* SrAuGa (space group Imm2): r2SCAN unit cell volume (Z = 4) 286.6 Å³
* tetragonal Cd2SiO4 (space group I-42d, tetragonal): PBE conventional cell volume (Z = 4) 402.2 Å³
* L12 PdAu3 (space group Pm-3m): PBE volume of the conventional unit cell 68.92 Å³, number of formula units Z 1, volume per atom 17.23 Å³
* rhombohedral Zn2Mg2SeTe3 (space group R3m, rhombohedral): PBEsol unit-cell volume (hexagonal axes) 691.6 Å³, number of formula units Z 3, volume per atom 28.82 Å³
* Cs2MgSn3Se8 (space group P212121): LDA volume of the conventional unit cell (56 atoms) 1713 Å³
* CaIrAu (space group Imma): PBEsol cell volume V (Z = 4) 226.2 Å³
* orthorhombic Ca4NH5 (space group Immm, orthorhombic): r2SCAN volume of the conventional unit cell (Z = 2) 300.8 Å³, volume per atom 15.04 Å³
* orthorhombic NaLaSn2O6 (space group Imm2, orthorhombic): SevenNet-0 (machine-learned potential) unit cell volume (20 atoms) 266.3 Å³
* monoclinic PdSeO3 (space group P21/m, monoclinic): optB86b-vdW unit-cell volume (10 atoms) 150.9 Å³, volume per atom 15.09 Å³
* BiRhI6 (space group C2): HSE06+D3(BJ) unit cell volume 574.6 Å³, number of formula units Z 2
* Li4OBrCl (space group Cmcm): r2SCAN volume of the conventional unit cell (28 atoms) 391.5 Å³
* cubic OsZr (space group Pm-3m, cubic): PBEsol cell volume 34.10 Å³, number of atoms in the cell 2
* rhombohedral SnSiC3 (space group R-3m, rhombohedral): r2SCAN+rVV10 cell volume V (hexagonal axes, Z = 6) 358.7 Å³
* tetragonal NiPdIn4 (space group P4/mmm, tetragonal): PBEsol unit cell volume 121.9 Å³, number of formula units Z 1
* Zr2HgN (space group Cmcm): r2SCAN+D3(BJ)+SOC cell volume 264.1 Å³, number of atoms in the cell 16
* tetragonal MnTe (space group I-4m2, tetragonal): CHGNet 0.3.0 (machine-learned potential) (remark: doubtful) cell volume 130.5 Å³, number of atoms in the cell 4
* monoclinic In2Ga3N5 (space group C2, monoclinic): PBEsol volume of the conventional unit cell (20 atoms) 257.4 Å³
* hexagonal LaPdTe (space group P-6m2, hexagonal): AM05+SOC conventional cell volume 73.26 Å³, number of formula units Z 1
* hexagonal TaNbCo3Cu3 (space group P-6m2, hexagonal): r2SCAN cell volume (8 atoms) 98.69 Å³
* TaZnGa2 (space group P4/mmm): r2SCAN volume of the unit cell (4 atoms) 61.12 Å³
* trigonal LaYCu2O4 (space group P-3m1, trigonal): LDA unit cell volume 127.9 Å³, number of atoms in the cell 8, volume per atom 15.99 Å³
* rhombohedral CdHg2Cu2Te5 (space group R3m, rhombohedral): SOGGA11 unit cell volume (hexagonal axes) 967.9 Å³, number of formula units Z 3
* hexagonal Ca3Mg2Ag3 (space group P63/mcm, hexagonal): r2SCAN volume of the conventional unit cell 400.5 Å³, number of atoms in the cell 16, volume per atom 25.03 Å³
* cubic MnCuAuZn (space group F-43m, cubic): r2SCAN conventional cell volume 228.6 Å³, number of formula units Z 4, volume per atom 14.29 Å³
* CoNi3Mn2 (space group P3m1): PBEsol cell volume 62.08 Å³, number of atoms in the cell 6
* orthorhombic MgTiMo2O6 (space group Imm2, orthorhombic): r2SCAN unit cell volume 225.6 Å³, number of formula units Z 2, volume per atom 11.28 Å³
* trigonal In3As2Sb (space group P3m1, trigonal): PET-OMAD-S (machine-learned potential) cell volume (Z = 1) 181.9 Å³
* hexagonal WMo5C6 (space group P-6m2, hexagonal): r2SCAN unit-cell volume 124.2 Å³, number of atoms in the cell 12
* rhombohedral TlAg3S2 (space group R-3m, rhombohedral): HSE06 volume of the unit cell (hexagonal axes, 18 atoms) 555.8 Å³
* triclinic Mn3PaO6 (space group P1, triclinic): r2SCAN+U unit cell volume (Z = 1) 123.8 Å³
* monoclinic Tl4CdHgS4 (space group P2/m, monoclinic): r2SCAN unit-cell volume 285.7 Å³, number of formula units Z 1
* alpha-TiCu4: PET-MAD-S 1.6 (machine-learned potential) cell volume V 123.1 Å³, number of atoms in the cell 10